When Ta2IrAl5 (C2/m) is calculated with r2SCAN meta-GGA, the ΔHf is -0.31 eV/atom.
We ran r2SCAN meta-GGA on Zr5Sn (P-62m) and found that its ΔHf is -0.20 eV/atom.
When Ca2ZnAl (Amm2) is calculated with r2SCAN meta-GGA, the ΔHf is -0.24 eV/atom.
When IrZn4C3 (P-3m1) is calculated with r2SCAN meta-GGA, the ΔHf is 0.03 eV/atom.